Q: What does phonons alone in PBEsol, with the spins held in order, at 300 K give for GaGd [Cmcm]?
A: The mean free path of conduction electrons at room temperature limited by lattice vibrations alone is 2.9 nm and the resistivity due to electron-phonon scattering at room temperature is 73.55 μΩ cm.